{"compound": "rhombohedral Pt₂Ti₂GeSi", "space_group": "R3m", "system": "-2% biaxial strain in the (0001) plane", "method": "r²SCAN", "theoretical E_g [eV]": 1.00}